r²SCAN predicts that intermetallic Sc5Ni [C2/m] has a number of electrons in occupied 3d states per Sc atom of 1.9, a Sc 3d-band center vs. EF (occupied states) of -1.16 eV, a number of electrons in occupied 3d states per Ni atom of 8.8 and a Ni 3d-band center vs. EF (occupied states) of -2.28 eV.
r²SCAN gives intermetallic Os4Al13 [C2/m] a number of electrons in occupied 5d states per Os atom of 7.4, an Os 5d-band center vs. EF (occupied states) of -2.93 eV, a number of electrons in occupied 3p states per Al atom of 2.1 and an Al 3p-band center vs. EF (occupied states) of -4.21 eV.
r²SCAN predicts that CeP5 (cerium phosphide) [P2_1/m] has a number of electrons in occupied 5d states per Ce atom of 1.9, an occupied Ce 5d band centre relative to the VBM of -3.36 eV, a number of electrons in occupied 4f states per Ce atom of 1.2, an occupied Ce 4f band centre relative to the VBM of -0.33 eV, a number of electrons in occupied 3p states per P atom of 3.4 and an occupied P 3p band centre relative to the VBM of -4.16 eV.
r²SCAN predicts that AgMnO4 (silver manganese oxide) [P2_1/c] has a number of electrons in occupied 4d states per Ag atom of 9.6, an occupied Ag 4d band centre relative to the VBM of -2.07 eV, a number of electrons in occupied 3d states per Mn atom of 4.8, an occupied Mn 3d band centre relative to the VBM of -5.30 eV, a number of electrons in occupied 2p states per O atom of 4.7 and an occupied O 2p band centre relative to the VBM of -3.66 eV.